formula & symmetry & system & theory & harmonic heat capacity at 298 K by a learned potential [J/(mol K)] \\
\hline
Cu2HgBeO5 & P2 & - & PET-OMat, harmonic, at constant volume, on a structure that the potential relaxed and DFT didn't & 168.3 \\
NiAl8Ge & P4/mmm & - & a learned potential, harmonic, at constant volume, on a structure that the potential relaxed and DFT didn't & 229 \\
ordered Ga0.2Al0.8As0.5P0.5 & P1 & - & a learned potential, harmonic, at constant volume, without any electrons' part, on a structure that the potential relaxed and DFT didn't & 42.6 \\
CaIr5Si3 & P6_3/m & - & PET-MAD, harmonic, at constant volume, on a structure that the potential relaxed and DFT didn't & 203.4 \\
ZrNb2O5 & R-3 & - & PET-OMat, harmonic, at constant volume, on a structure that the potential relaxed and DFT didn't & 156.0 \\
Zr5Al2SiN & C2/m & - & a learned potential, harmonic, at constant volume, without any electrons' part, on a structure that the potential relaxed and DFT didn't & 198.9 \\
KNa3CaFe3P4O16 & Pm & - & a learned potential, harmonic, at constant volume, without any electrons' part, on a structure that the potential relaxed and DFT didn't & 490 \\
Zr2GeO6 & C2/c & - & PET-MAD, harmonic, at constant volume, on a structure that the potential relaxed and DFT didn't & 163.8 \\
Y5Mg4Ru4 & I4/mmm & element: Ru & a learned potential, harmonic, at constant volume, without any electrons' part, on a structure that the potential relaxed and DFT didn't & 309 \\
ScAlTiO5 & Pnma & - & PET-MAD, harmonic, at constant volume, on a structure that the potential relaxed and DFT didn't & 143.2 \\
Ca2La2O5 & P-3 & - & PET-MAD, harmonic, at constant volume, on a structure that the potential relaxed and DFT didn't & 192.6 \\
SrY2NiO5 & Pnma & - & PET-OMat, harmonic, at constant volume, on a structure that the potential relaxed and DFT didn't & 188.1 \\
Ta2VO6 & P4_2/mnm & - & a learned potential, harmonic, at constant volume, without any electrons' part, on a structure that the potential relaxed and DFT didn't & 168.3 \\
BaMn2Sn2 & I4/mmm & - & a learned potential, harmonic, at constant volume, without any electrons' part, on a structure that the potential relaxed and DFT didn't & 121.0 \\
Mo4Mn2Si5 & Ibam & - & a learned potential, harmonic, at constant volume, without any electrons' part, on a structure that the potential relaxed and DFT didn't & 238 \\
Ni7BeGe4 & Pm & element: Be & a learned potential, harmonic, at constant volume, without any electrons' part, on a structure that the potential relaxed and DFT didn't & 277 \\